DFT results

Compound, Symmetry, System, Method, Remark, Result
LaAlSn, No. 187, -, r2SCAN, -, density of states within about 0.2 eV of the Fermi energy 0.222 states/eV per atom
CrB-type yttrium monosilicide, -, +1.6% [100] uniaxial strain, r2SCAN+D3(BJ)-ATM, -, density of states within about 0.2 eV of the Fermi energy 0.471 states/eV per atom; avg. Fermi velocity vF 4.804 10⁵ m/s; strain energy per atom 2.505 meV atom⁻¹; σ_uniaxial (tensile > 0) 2.341 GPa
Y2HfN3, I4/mmm, -, rev-vdW-DF2, -, density of states within about 0.2 eV of the Fermi energy 0.183 states/eV per atom
BaIrGe3, No. 107, -, r2SCAN, -, "density of states within about 0.2 eV of the Fermi energy 0.352 states/eV per atom; ħω_p (directional average) 3.912 eV; bare in-plane plasma frequency ωp,ab 3.613 eV; bare c-axis plasma frequency ωp,c 4.450 eV; direction-averaged ρλ 20.75 10⁻¹⁶ Ω m²; in-plane ρ0 × λ (⊥ c) 25.06 10⁻¹⁶ Ω m²"
TiMo2Al2, No. 127, "(100) surface plane, 10.1 Å thick film", r2SCAN, -, density of states within about 0.2 eV of the Fermi energy 0.639 states/eV per atom
Zn5Ge, No. 12, -, optB88-vdW, -, density of states within about 0.2 eV of the Fermi energy 0.281 states/eV per atom
W2CuGa, Pmmm, -, LDA, -, density of states within about 0.2 eV of the Fermi energy 0.520 states/eV per atom
MgRhPdZn, F-43m, "(110) surface, 8.6 Å film", WC, doubtful, density of states within about 0.2 eV of the Fermi energy 0.339 states/eV per atom
CoNi2Ga3, No. 123, under 4 GPa pressure, AM05, -, density of states within about 0.2 eV of the Fermi energy 0.544 states/eV per atom
Hf3B4, No. 71, under 5 GPa pressure, r2SCAN+SOC, -, density of states within about 0.2 eV of the Fermi energy 0.312 states/eV per atom
Ti2Zr2N3, C2/m, on the lattice of Ti2V2N3, HSE06, -, density of states within about 0.2 eV of the Fermi energy 0.286 states/eV per atom
WCu4Al3, No. 123, -, PBEsol, -, density of states within about 0.2 eV of the Fermi energy 0.272 states/eV per atom
AgCu, No. 11, +1.5% [001] uniaxial strain, PBEsol, -, density of states within about 0.2 eV of the Fermi energy 0.302 states/eV per atom; strain energy per atom 0.876 meV atom⁻¹; σ_uniaxial (tensile > 0) 1.352 GPa
iron digermanide, -, "(100) slab, ~9 Å thick, outermost Ge replaced by Si", PBEsol, -, density of states within about 0.2 eV of the Fermi energy 0.629 states/eV per atom; degree of spin polarisation around EF -30.73 %; largest local spin magnetic moment μ_spin 1.531 Bohr magnetons
RuCd2, No. 123, -, PBEsol+SOC, doubtful, density of states within about 0.2 eV of the Fermi energy 0.789 states/eV per atom
InGa3AsBi3, R3m, on the lattice of InGa3AsSb3, optB88-vdW, -, density of states within about 0.2 eV of the Fermi energy 0.113 states/eV per atom
W2PtCo2Si4, No. 156, -, SCAN, -, density of states within about 0.2 eV of the Fermi energy 0.503 states/eV per atom
HgSbP, No. 8, -0.8% [010] uniaxial strain, r2SCAN+D3(BJ), -, density of states within about 0.2 eV of the Fermi energy 0.062 states/eV per atom; strain energy per atom 0.287 meV atom⁻¹; σ_uniaxial (tensile > 0) -0.464 GPa
TaWCN, No. 31, -, mBEEF, -, density of states within about 0.2 eV of the Fermi energy 0.264 states/eV per atom
Zr2NbIr2, No. 71, -, HSE06, -, density of states within about 0.2 eV of the Fermi energy 0.680 states/eV per atom
B2 PtAl, -, -, LDA, -, density of states within about 0.2 eV of the Fermi energy 0.334 states/eV per atom; avg. Fermi velocity vF 9.409 10⁵ m/s
Ta5Mo3, No. 25, -, r2SCAN, -, density of states within about 0.2 eV of the Fermi energy 0.815 states/eV per atom
Ti2NiAl3, No. 166, -, WC, -, density of states within about 0.2 eV of the Fermi energy 1.072 states/eV per atom
La2PtAl3, No. 166, -, optB88-vdW, -, density of states within about 0.2 eV of the Fermi energy 0.544 states/eV per atom